According to GGA-PBEsol, orthorhombic Ba3SrSeTe3 [#38] has a unit-cell volume of 620.8 Å³ and a number of formula units Z of 2.
At the PET-OMAD-S (machine-learned potential) level, monoclinic Cu2InScO4 [#10] shows a unit cell volume (8 atoms) of 105.1 Å³.
According to HSE, Cd3Se2Te [P3m1] has a cell volume V of 372.6 Å³ and a number of formula units Z of 2.
At the GGA-PBEsol level, In4PAs2Sb [Cm] shows a unit cell volume of 469.4 Å³ and a number of atoms in the cell of 16.
At the r²SCAN level, orthorhombic BeAl2SnN4 [#26] shows a unit-cell volume of 342.7 Å³ and a number of atoms in the cell of 32.
At the r²SCAN+rVV10 level, orthorhombic KCuPuSe3 [#63] shows a volume of the conventional unit cell of 620.2 Å³ and a number of atoms in the cell of 24.
At the optB86b-vdW level, cubic RhPtGe [#216] shows a cell volume V (12 atoms) of 193.8 Å³.
According to TPSS, LaW2Al4 [I4/mmm] has a conventional cell volume (14 atoms) of 249.4 Å³.
According to HSE06+D3, monoclinic Ga(NH2)F2 [#12] has a conventional cell volume of 251.8 Å³ and a number of atoms in the cell of 24.
According to r²SCAN, monoclinic Ga6NP3As2 [#6] has a cell volume of 232.1 Å³, a number of atoms in the cell of 12 and a volume per atom of 19.34 Å³.
At the PET-OMat-S (machine-learned potential) level, Hf2CN [Cm] shows a conventional cell volume (24 atoms) of 290.7 Å³.
According to HSE, tetragonal K2Na2PoS [#129] has a volume of the unit cell of 380.3 Å³ and a number of atoms in the cell of 12.
At the GFN1-xTB (tight binding) level, orthorhombic GaAl2As3 [#44] shows a unit cell volume of 269.2 Å³ and a number of atoms in the cell of 12.
According to r²SCAN, rhombohedral TbNi3CuSn [#160] has a cell volume (hexagonal axes) of 262.6 Å³ and a number of formula units Z of 3.
At the GGA-PBEsol level, L21 ScPd2In shows a volume of the conventional unit cell of 272.8 Å³ and a number of atoms in the cell of 16.
At the r²SCAN level, K2NiF4-type Cs2AgF4 [#139] shows a conventional cell volume (14 atoms) of 289.3 Å³ and a volume per atom of 20.66 Å³.